TiTaVSi₆ (P2, No. 3) by SCAN => unit cell volume 122.3 Å³, number of atoms in the cell 9
ZnN2 (I4/mmm) by RPBE => unit cell volume 127.1 Å³, number of atoms in the cell 6
RhBO₃ (R3̄c, No. 167) by r2SCAN => unit cell volume (hexagonal axes, 30 atoms) 270.3 Å³
Mo2Co (Fm-3m) by AM05 => unit cell volume (Z = 4) 180.9 Å³, volume per atom 15.07 Å³
MgCd2TeSe2 (C2/m) by PET-MAD-S 1.6 (machine-learned potential) => unit cell volume 287.6 Å³, number of formula units Z 2
rock-salt PbSe by r2SCAN+rVV10 => unit cell volume (8 atoms) 230.7 Å³, volume per atom 28.84 Å³
KLiZnO₂ (C2/m, No. 12) by HSE06 => unit cell volume 257.5 Å³, number of formula units Z 4, volume per atom 12.88 Å³
Ti₃IrRh₂ (P4/mmm, No. 123) by r2SCAN => unit cell volume (6 atoms) 88.57 Å³, volume per atom 14.76 Å³
ZrGe₂SiO₈ (Imm2, No. 44) by rigid-ion Morse (force field) => unit cell volume 478.6 Å³, number of atoms in the cell 48, volume per atom 9.971 Å³
Ga₂NP (Pm, No. 6) by SevenNet-0 (machine-learned potential) => unit cell volume (Z = 4) 266.9 Å³
HfZr₂ (P6/mmm, No. 191) by SevenNet-l3i5 (machine-learned potential) => unit cell volume (Z = 1) 67.79 Å³
Fe₅PtPd₄ (P4/mmm, No. 123) by PET-OMat-S (machine-learned potential) => unit cell volume (Z = 1) 138.3 Å³
CdI2-type NiTe₂ by PET-OMat-S (machine-learned potential) => unit cell volume (3 atoms) 68.37 Å³
Ca₄Zr₃Nb₂F₃₀ (C2/m, No. 12) by PBE0 => unit cell volume 1548 Å³, number of formula units Z 2
Li₄MgHg₂Ge (R3m, No. 160) by PET-MAD-S 1.6 (machine-learned potential) => unit cell volume (hexagonal axes) 421.9 Å³, number of atoms in the cell 24, volume per atom 17.58 Å³
Pb₃S₄ (Pbam, No. 55) by r2SCAN => unit cell volume 379.8 Å³, number of atoms in the cell 14